{"compound": "At2 Te2 Zr1", "space_group": "P-1, triclinic", "method": "r2SCAN+rVV10", "energy above the ground-state hull [meV atom⁻¹]": 16, "D_calc [g/cc]": 6.83, "formation energy with SOC [eV per atom]": -0.647}
{"compound": "C21H12ClN3O", "space_group": "P-1, triclinic", "method": "r2SCAN+rVV10", "energy above the ground-state hull [meV atom⁻¹]": 326, "cohesive energy [eV per atom]": 5.43, "D_calc [g/cc]": 1.42}
{"compound": "europium(II) carbodiimide (EuCN2)", "space_group": "Pnma, orthorhombic", "method": "DFT (r2SCAN)", "energy above the ground-state hull [meV atom⁻¹]": 0.0, "cohesive energy [eV per atom]": 5.78, "D_calc [g/cc]": 4.96}
{"compound": "(XeF2)(IF5)", "space_group": "I4/m", "method": "r2SCAN+rVV10", "energy above the ground-state hull [meV atom⁻¹]": 0.0, "cohesive energy [eV per atom]": 2.26, "D_calc [g/cc]": 4.38, "formation energy with SOC [eV per atom]": -1.403, "measured": "density = 4.05 g/cm³ (single crystal, X-ray density, X-ray diffraction)"}
{"compound": "Rb2PrPmSe4", "space_group": "P2/m", "method": "r2SCAN+rVV10", "remark": "4f levels left out", "energy above the ground-state hull [meV atom⁻¹]": 1, "D_calc [g/cc]": 4.97}
{"compound": "Pb5Ga3F19", "space_group": "I4cm", "method": "DFT (r2SCAN)", "energy above the ground-state hull [meV atom⁻¹]": 0.0, "cohesive energy [eV per atom]": 4.20, "D_calc [g/cc]": 6.83, "formation energy with SOC [eV per atom]": -2.675}
{"compound": "Cl8 Co2 Li1 Tl3", "space_group": "P-3m1, trigonal", "method": "r2SCAN+U+rVV10", "energy above the ground-state hull [meV atom⁻¹]": 47, "D_calc [g/cc]": 4.62, "formation energy with SOC [eV per atom]": -1.170}
{"compound": "CaSiTeO6", "space_group": "P-31c", "method": "DFT (r2SCAN)", "energy above the ground-state hull [meV atom⁻¹]": 8, "cohesive energy [eV per atom]": 5.20, "D_calc [g/cc]": 4.55, "formation energy with SOC [eV per atom]": -2.300}
{"compound": "Cu1 Ge1 Mg1 O4", "space_group": "Imma, orthorhombic", "method": "r2SCAN+U", "energy above the ground-state hull [meV atom⁻¹]": 49, "D_calc [g/cc]": 5.12}
{"compound": "Li3CeSe3", "space_group": "R-3", "method": "DFT (r2SCAN)", "energy above the ground-state hull [meV atom⁻¹]": 7, "cohesive energy [eV per atom]": 4.03, "D_calc [g/cc]": 3.98}
{"compound": "wattersite Hg5CrO6", "method": "r2SCAN+U", "energy above the ground-state hull [meV atom⁻¹]": 0.0, "D_calc [g/cc]": 8.75, "formation energy with SOC [eV per atom]": -0.859, "measured": "density = 8.91 g/cm³ (wattersite)"}
{"compound": "Ce2 Se6 Tl3 Y1", "space_group": "C2/m, monoclinic", "method": "r2SCAN+rVV10", "energy above the ground-state hull [meV atom⁻¹]": 3, "cohesive energy [eV per atom]": 4.61, "D_calc [g/cc]": 6.68}